Calculated properties

[r²SCAN+U] Mo₅O₁₄ [P2/m]: total magnetic moment = 0.00 μB per formula unit
[r²SCAN] WMoO₆ [P3]: total magnetic moment = 0.00 μB per formula unit